According to HSE06, ScCsS2 in R-3m, No. 166 has a volume of the conventional unit cell (hexagonal axes) of 310.6 Å³ and a number of formula units Z of 3.

At the r²SCAN level, LaCrO4 in C2/c shows a unit cell volume of 321.8 Å³, a number of atoms in the cell of 24 and a volume per atom of 13.41 Å³.

At the PBE level, VTa2Si6 in C222, No. 21 shows a unit cell volume of 254.9 Å³ and a number of atoms in the cell of 18.

According to HSE06, ZnPt3VNb in I4/mmm, No. 139 has a cell volume V of 353.3 Å³ and a number of formula units Z of 4.

At the r²SCAN level, CuTmS2 in P2/m, No. 10 shows a unit cell volume of 157.7 Å³, a number of atoms in the cell of 8 and a volume per atom of 19.71 Å³.

According to PBEsol, Be4RbAs3 in C2/m, No. 12 has a unit cell volume (16 atoms) of 282.8 Å³.

At the BEEF-vdW level, MgRb2H4 in I4/mmm, No. 139 shows a unit cell volume (14 atoms) of 254.9 Å³ and a volume per atom of 18.21 Å³.

At the HSEsol level, Mg24Zn8Te31Se in R3m shows a volume of the conventional unit cell (hexagonal axes) of 6071 Å³ and a number of formula units Z of 3.

According to r²SCAN, Pd3BaSi5 in P213, No. 198 has a unit cell volume of 635.4 Å³ and a number of formula units Z of 4.

According to PET-MAD-S 1.6 (machine-learned potential), ZnCd4MgS6 in P3m1, No. 156 has a unit cell volume (12 atoms) of 287.1 Å³.

According to PBEsol, Pt3Hf2 in Fmmm, No. 69 has a unit cell volume (20 atoms) of 344.2 Å³.

According to r²SCAN, NbHf in Fd-3m, No. 227 has a cell volume V of 318.6 Å³, a number of formula units Z of 8 and a volume per atom of 19.91 Å³.

At the PET-OMat-S (machine-learned potential) level, NiFe3Na3O8 in R-3m, No. 166 shows a cell volume V (hexagonal axes, 45 atoms) of 509.6 Å³ and a volume per atom of 11.32 Å³.

According to PBE, AlInNSb in Pmm2 has a unit cell volume of 85.64 Å³ and a number of atoms in the cell of 4.

According to r²SCAN, Hg2SSe in P3m1 has a cell volume V of 111.7 Å³ and a number of formula units Z of 1.

At the r²SCAN level, RuCr6 in R-3m, No. 166 shows a cell volume V (hexagonal axes) of 275.3 Å³ and a number of formula units Z of 3.

According to PET-OMat-S (machine-learned potential), CaRuSi3 in Cmmm has a volume of the unit cell (Z = 4) of 367.9 Å³ and a volume per atom of 18.40 Å³.

According to r²SCAN, Pb3Sr2 in P4/mbm, No. 127 has a cell volume V (Z = 2) of 349.2 Å³.

According to PBE, WTiNa2O6 in R3, No. 146 has a unit cell volume (hexagonal axes, 30 atoms) of 349.5 Å³ and a volume per atom of 11.65 Å³.

According to PBEsol, PdSb2 in C2/c, No. 15 has a volume of the unit cell (12 atoms) of 294.9 Å³.

At the PET-OMat-S (machine-learned potential) level, GaAlPAs in Cm, No. 8 shows a unit cell volume of 355.6 Å³ and a number of formula units Z of 4.

According to GFN1-xTB (tight binding), Al2In2NP3 in P3m1, No. 156 has a unit cell volume (8 atoms) of 174.0 Å³.

According to PBEsol, In6N3PAs2 in P31m, No. 157 has a unit cell volume of 250.2 Å³ and a number of atoms in the cell of 12.

According to PBE, CrB-type NiB has a cell volume V of 64.72 Å³, a number of formula units Z of 4 and a volume per atom of 8.090 Å³.

At the PET-OMAD-S (machine-learned potential) level, NaMgBN2 in I-4m2 shows a cell volume (10 atoms) of 148.3 Å³.

At the rev-vdW-DF2 level, Sb2SeTe2 in R3m, No. 160 shows a unit cell volume (hexagonal axes) of 459.3 Å³ and a number of formula units Z of 3.

At the PBEsol level, CeThO4 in P4/mmm shows a volume of the unit cell (6 atoms) of 82.32 Å³ and a volume per atom of 13.72 Å³.

At the PBEsol level, CdAgF3 in Pm-3m, No. 221 shows a cell volume V of 80.48 Å³ and a number of atoms in the cell of 5.

According to r²SCAN, AlNi4Ge3 in Cm, No. 8 has a volume of the conventional unit cell (16 atoms) of 210.2 Å³.

At the r2SCAN+rVV10 level, WOCl2 in C2/m shows a unit cell volume (Z = 4) of 302.4 Å³.

At the PET-OMat-S (machine-learned potential) level, KSbF6 in P42/mcm shows a unit cell volume of 285.8 Å³ and a number of formula units Z of 2.

At the PBEsol level, ZrO2 in P42/nmc shows a unit cell volume (6 atoms) of 66.55 Å³ and a volume per atom of 11.09 Å³.